DFT results

Calculations on monoclinic Fe$_{9}$Ge (space group No. 12) (spin-polarized, FM) with PBEsol yield a net magnetization of 1.93 μB per atom.
With r²SCAN, we obtain for CsTiSe2 (space group C2/c) a net magnetization of 0.25 μB per atom.
Calculations on tetragonal Sc$_{2}$BeC$_{2}$ (space group No. 139) with r²SCAN yield a net magnetization of 0.00 μB per atom.
Calculations on UPd2Ge2 (space group I4/mmm, tetragonal) with BEEF-vdW yield a net magnetization of 0.00 μB per atom.
With r²SCAN, we obtain for Gd4GaSbS9 (space group Aea2) a net magnetization of 0.00 μB per atom.
Calculations on monoclinic NiGa$_{12}$O$_{19}$ (space group No. 12) with r²SCAN yield a net magnetization of 0.00 μB per atom.
Calculations on orthorhombic RhMn$_{3}$Ag$_{2}$ (space group No. 38) with BEEF-vdW (remark: not the ground state) yield a net magnetization of 2.08 μB per atom.
Calculations on trigonal YFe$_{2}$S$_{3}$ (space group No. 164) with PBEsol+SOC (remark: not the ground state) yield a net magnetization of 1.16 μB per atom.